Computed values

According to PET-OMat-S (machine-learned potential), Na2CdPb [#216] has a volume of the unit cell (Z = 4) of 424.8 Å³ and a volume per atom of 26.55 Å³.
According to r²SCAN, CaMgSi [P4/nmm] has a volume of the unit cell of 139.7 Å³ and a number of formula units Z of 2.
At the r²SCAN level, Ta3Au4 [#139] shows a cell volume (14 atoms) of 246.0 Å³ and a volume per atom of 17.57 Å³.
According to r²SCAN, CO2 [#5] has a unit cell volume of 220.3 Å³ and a number of atoms in the cell of 24.
According to r²SCAN, Ni4Pd4Cu [#139] has a unit cell volume of 228.2 Å³, a number of atoms in the cell of 18 and a volume per atom of 12.68 Å³.
According to PBEsol, In6AlN3As4 [#160] has a unit cell volume (hexagonal axes, Z = 3) of 729.3 Å³.
At the r²SCAN+rVV10 level, LaMnBi [P21/m] shows a cell volume of 163.7 Å³, a number of formula units Z of 2 and a volume per atom of 27.29 Å³.
At the LDA level, C2BiO3 [#12] (remark: doubtful: it relaxed to a cell whose proportions differ from the given one's by over 8%) shows a unit-cell volume (Z = 4) of 316.5 Å³.
At the r²SCAN+D4 level, P4O10 [#217] shows a unit cell volume (28 atoms) of 464.2 Å³.
At the PBEsol level, BaPd2Zn [#166] shows a cell volume V (hexagonal axes, 12 atoms) of 270.7 Å³ and a volume per atom of 22.56 Å³.
At the r²SCAN level, Sc3Cu4Si4 [#71] shows a unit cell volume of 328.0 Å³ and a number of formula units Z of 2.
According to LDA, Ba2TiVS6 [P-3m1] has a volume of the unit cell (10 atoms) of 207.9 Å³.
According to PET-OMAD-S (machine-learned potential), La2Pt8P [#38] has a cell volume of 403.1 Å³, a number of formula units Z of 2 and a volume per atom of 18.32 Å³.
According to PET-OMat-S (machine-learned potential), Li2N3Br [#127] has a unit-cell volume (Z = 2) of 183.1 Å³.
According to r²SCAN+rVV10, Zn2Se4O9 [#5] has a volume of the unit cell of 419.4 Å³ and a number of atoms in the cell of 30.
According to r²SCAN+rVV10, Na2Bi [#71] has a cell volume of 175.9 Å³ and a number of atoms in the cell of 6.
At the LDA level, SrMg2InSn [#107] shows a unit cell volume (Z = 2) of 262.4 Å³ and a volume per atom of 26.24 Å³.
According to r²SCAN+rVV10, MoIBr3 [P2/m] has a unit cell volume (Z = 2) of 332.1 Å³ and a volume per atom of 33.21 Å³.
According to PBE, wurtzite ZnTe [#186] has a conventional cell volume of 118.1 Å³ and a number of formula units Z of 2.
At the r²SCAN+D3(BJ) level, CdZnTe2 [#38] shows a unit-cell volume of 217.0 Å³ and a number of formula units Z of 2.
At the r²SCAN level, Ca2CoMnN2 [#136] shows a unit cell volume of 184.6 Å³, a number of formula units Z of 2 and a volume per atom of 15.38 Å³.
At the PET-OMAD-S (machine-learned potential) level, RbKNaP [#186] shows a unit cell volume of 252.0 Å³ and a number of formula units Z of 2.
According to PET-OMAD-S (machine-learned potential), Ag2CuAsTe4 [#82] has a unit cell volume of 463.7 Å³ and a number of atoms in the cell of 16.
At the LDA level, ZrMoSi2 [#166] shows a unit cell volume (hexagonal axes) of 199.5 Å³, a number of atoms in the cell of 12 and a volume per atom of 16.62 Å³.